First-principles data

| Crystal | Space group | Theory | N(EF) including spin-orbit coupling [per eV per atom] |
|---|---|---|---|
| BaPuN2 | P63/mmc | r²SCAN | 0.04 |
| intermetallic La8AuAl2 | C2/m | r²SCAN | 0.84 |
| intermetallic RhPtBi2 | Pm | r²SCAN | 0.47 |
| intermetallic La3IrGa3Sn2 | P-62m | r²SCAN | 0.39 |